Calculated properties

DFT (r2SCAN) gives TiPN3 in Cc a unit cell volume of 251.8 Å³, a number of formula units Z of 4 and a volume per atom of 12.59 Å³. MS-B86bl predicts that SnTe in F-43m has a unit cell volume of 370.9 Å³ and a number of atoms in the cell of 8. PET-OMat-S (machine-learned potential) gives V2O5 in Pmm2 a unit cell volume (14 atoms) of 154.6 Å³ and a volume per atom of 11.04 Å³. PBEsol+U predicts that BaPbUCoO6 in I-4m2 (remark: doubtful) has a volume of the unit cell (Z = 2) of 282.3 Å³. MACE-MPA-0 (machine-learned potential) gives In2AlPAs2 in Cm a unit cell volume (Z = 2) of 315.8 Å³. SevenNet-0 (machine-learned potential) predicts that Ta2AgPt5 in P4/mmm has a unit cell volume (Z = 1) of 128.9 Å³ and a volume per atom of 16.11 Å³. r²SCAN+rVV10 predicts that Rb2Al2Se3S in P1 has a conventional cell volume of 240.0 Å³ and a number of formula units Z of 1. r²SCAN+U+rVV10 gives RbMnPdCl6 in Cm a volume of the unit cell of 443.0 Å³ and a number of atoms in the cell of 18. hybrid DFT (HSE06) gives Fr2MgZnI6 in P-3m1 a conventional cell volume of 428.2 Å³ and a number of formula units Z of 1. MS2 predicts that zinc-blende BN has a cell volume V of 46.68 Å³ and a number of atoms in the cell of 8. DFT (r2SCAN) gives CuMgO2 in Cmme a volume of the conventional unit cell of 150.7 Å³, a number of atoms in the cell of 16 and a volume per atom of 9.420 Å³. r²SCAN+rVV10 predicts that Bi3Te4 in R-3m has a volume of the conventional unit cell (hexagonal axes) of 728.3 Å³ and a number of atoms in the cell of 21. DFT (PBE) gives Zn4Te3O in P-43m a volume of the unit cell of 193.3 Å³ and a number of formula units Z of 1. MACE-MPA-0 (machine-learned potential) gives Mg7S5SeTe in R3m a unit cell volume (hexagonal axes) of 810.4 Å³ and a number of atoms in the cell of 42. SevenNet-l3i5 (machine-learned potential) gives SrMnSO6 in P312 a conventional cell volume of 111.1 Å³ and a number of atoms in the cell of 9. rSCAN gives Ti2NiAg in P4/mmm a cell volume V of 59.68 Å³, a number of formula units Z of 1 and a volume per atom of 14.92 Å³. revPBE gives B2 CoAl in Pm-3m a unit cell volume (Z = 1) of 23.60 Å³. r²SCAN+rVV10 gives K2ThCl8 in C2/m a unit cell volume (Z = 2) of 739.6 Å³ and a volume per atom of 33.62 Å³. DFT (r2SCAN) gives La5Mg in R32 a conventional cell volume (hexagonal axes, Z = 3) of 626.6 Å³. DFT (PBE) predicts that Li5PO in F-43m has a volume of the unit cell (Z = 4) of 416.0 Å³. DFT (r2SCAN) gives Ta2Si3N6 in R-3m a unit cell volume (hexagonal axes, Z = 3) of 334.9 Å³ and a volume per atom of 10.15 Å³. BEEF-vdW predicts that ZnC2N2S2 in C2/m has a unit-cell volume of 265.1 Å³ and a number of formula units Z of 2. DFT (r2SCAN) gives NaLiAu4 in F-43m a cell volume V of 471.6 Å³ and a number of atoms in the cell of 24. vdW-DF3-opt2 predicts that rhombohedral Sb2Te3 in R-3m has a unit cell volume (hexagonal axes) of 488.0 Å³ and a number of formula units Z of 3.